r²SCAN run on PdCr6S8 (space group R-3) finished: maximum sphere-projected spin moment = 2.58 Bohr magnetons
r²SCAN run on LiSrZrAu (space group F-43m) finished: electronic density of states near the Fermi level (within about 0.2 eV) = 0.772 states/eV per atom, average v_F = 2.668 10⁵ m/s
r2SCAN with HSE06 band edges run on La2W2O9 (space group P-1), Mg on La's site, site 2i at 0.34 0.85 0.74, in the growth that favours it most (remark: further charges may be stable) finished: E_form at the VBM (q = +2) = 1.03 eV, E_form at the VBM (q = +1) = 1.91 eV, E_form at the VBM (q = 0) = 2.95 eV, E_form at the VBM (q = -1) = 4.17 eV
HSE06 run on KHf2N3 (space group Cmcm) finished: computed min. direct gap = 1.74 eV, computed E_g^SOC = 1.71 eV, computed E_g^dir (with SOC) = 1.71 eV
r²SCAN run on baddeleyite-type TiO2 (space group P21/c) finished: r²SCAN bandgap excluding SOC = 2.70 eV; vs experimental value: TiO2 (phase not stated): band gap 3.2 eV (pure)
PBEsol run on rhombohedral Pb3Mg2S4Se (space group R-3m) finished: computed energy gap = 0.30 eV
r²SCAN run on tetragonal AlIr4Ta3 (space group P4/mmm) finished: zz component of the Al electric-field-gradient tensor in its principal axis system = -0.16 ×10²¹ V/m², asymmetry parameter of the electric field gradient at Al = 0.00, Al NQCC (absolute value) = 0.584 MHz, highest Al NQR frequency = 0.175 MHz
r²SCAN run on tetragonal AlGa2Zr5 (space group I4/mcm) finished: energy width of the spin-wave spectrum = 573 meV